First-principles data

| Compound | Space group | System | Theory | Remark | Result |
|---|---|---|---|---|---|
| Ca₂CuCoN₂ | #47 | - | DFT (r2SCAN) | - | nearest neighbours (Co–N) 1.77 Å; nearest neighbours (Cu–N) 1.85 Å; nearest neighbours (Ca–N) 2.46 Å |
| Sn₂SeS | #26 | - | r2SCAN+rVV10 | - | band centre from the valence band top (filled shells, S 3p) -3.34 eV |
| Cu2HgSiSe2S2 | C2 | holes | HSE06 + spin-orbit coupling | - | highest power factor over relaxation time (300 K) 16 ×10¹⁰ W/(m K² s); highest power factor over relaxation time (600 K) 48 ×10¹⁰ W/(m K² s); highest power factor over relaxation time (900 K) 75 ×10¹⁰ W/(m K² s) |
| CaBe2Ge2-type PrIr₂Si₂ | - | (101) surface | DFT (r2SCAN) | - | work function 3.37 eV |
| Ba4N2BrI | R-3m | - | DFT (r2SCAN) | - | volume 30.6 Å³/atom |
| La4IrPt2 | C2/m | - | DFT (r2SCAN) | - | elastic constant (C12) 42.0 GPa; elastic constant (C13) 20.5 GPa; elastic constant (C22) 94.4 GPa; elastic constant (C23) 43.7 GPa; elastic constant (C33) 75.2 GPa |
| MnPd₈ | #139 | - | SevenNet-0 (machine-learned potential) | - | formation energy -0.09 eV/atom |
| KZnAs | #187 | - | r2SCAN+rVV10 | - | electron density of states mass 0.11 m_e; effective density of conduction states at 300 K 9.6e+17 per cm³; distance to the next conduction band 1.68 eV; hole mass 0.41 m_e; hole density of states mass 1.2 m_e; effective density of valence states at 300 K 3.4e+19 per cm³ |
| Rb2V2Br3Cl3 | Pm | - | DFT (r2SCAN) | not the ground state; doubtful | electron effective mass 1.11 m_e |
| AlVO4 | I-4 | O vacancy, in the growth that favours it most | r2SCAN with HSE06 band edges | further charges may be stable | formation energy with Fermi level in mid gap 3.76 eV |
| SnS(100)/Ba₃As₁₄(010) heterojunction | - | - | r2SCAN+rVV10 with HSE06 band edges | - | valence offset (film less substrate) 0.75 eV |
| BaFe₂(SeO₃)₄ | #13 | evaluated at temperature T = 300 K | r2SCAN+U | - | cubic forces at classical thermal displacements percent of harmonic 16; four phonon percent of heat carrying phonons scattering 25; tunnelling percent of conductivity 29 |